Formula; Symmetry; Method; Result
BaGeO6Os; P312; GGA-PBEsol; "cell volume V 129.4 Å³; number of formula units Z 1"
α-GeTe; R3m; GGA-PBEsol; conventional cell volume (hexagonal axes, Z = 3) 156.2 Å³
Cd4HgSe5; R3m; PBEsol0+SOC; "unit cell volume (hexagonal axes) 835.9 Å³; number of formula units Z 3; volume per atom 27.86 Å³"
CsIrTe2; P6_3/mmc; SOGGA11; "unit cell volume (8 atoms) 252.8 Å³; volume per atom 31.60 Å³"
BaEr2ZnO5; Pnma; PBE0; "volume of the conventional unit cell 484.9 Å³; number of atoms in the cell 36; volume per atom 13.47 Å³"
BaPbF6; C2/m; r2SCAN+rVV10; cell volume (64 atoms) 944.6 Å³
ordered Cd0.8Zn0.2Se0.4Te0.6; R3m; PET-OMat-S (machine-learned potential); unit cell volume (hexagonal axes, 30 atoms) 973.0 Å³
nickel(III) fluoride (NiF3); P2_12_12_1; r2SCAN+U; "cell volume V 163.4 Å³; number of atoms in the cell 16"
Rh4P4SeS3; R3; r²SCAN; "conventional cell volume (hexagonal axes) 557.1 Å³; number of formula units Z 3"
Cs2H5Na3; C2/m; r²SCAN; "unit-cell volume 430.6 Å³; number of formula units Z 2; volume per atom 21.53 Å³"
Mo2N3Ni; P6_3/mmc; r²SCAN; unit-cell volume (12 atoms) 116.2 Å³
Ba3InLa3O9; R3; GGA-PBEsol; unit cell volume (hexagonal axes, Z = 3) 881.6 Å³
Fe2Ge2Ho; I4/mmm; r²SCAN; "unit-cell volume 165.0 Å³; number of atoms in the cell 10"
AlBaLaSe5Sr; Fmmm; r2SCANh; "unit cell volume 1993 Å³; number of atoms in the cell 72; volume per atom 27.68 Å³"
Ca2NiPtGa; Imm2; MACE-MPA-0 (machine-learned potential); cell volume (Z = 2) 206.6 Å³
IrF3; R-3c; r²SCAN; cell volume (hexagonal axes, Z = 6) 290.2 Å³
Pd4HgO8; R-3m; GGA-PBEsol; "volume of the conventional unit cell (hexagonal axes) 567.0 Å³; number of formula units Z 3"
Ga2MgN4Si; I-42m; r²SCAN; "unit cell volume (16 atoms) 175.5 Å³; volume per atom 10.97 Å³"
AsB3GaN3; Cm; rev-vdW-DF2; volume of the unit cell (Z = 2) 194.3 Å³
Al8Cu3PtRu4; Amm2; GGA-PBEsol; "cell volume 422.4 Å³; number of atoms in the cell 32"
Ag2PbS4Zn; I-4; HISS; unit cell volume (Z = 2) 377.6 Å³
ordered Mg0.5Hg0.5Te; Amm2; MACE-MPA-0 (machine-learned potential); "volume of the conventional unit cell (16 atoms) 584.6 Å³; volume per atom 36.54 Å³"
F8SnTi; Cmmm; PET-OMAD-S+D3(BJ) (machine-learned potential); "unit-cell volume 252.1 Å³; number of formula units Z 2"
Co5Zr; Cmmm; MACE-MPA-0 (machine-learned potential); unit cell volume (Z = 2) 150.5 Å³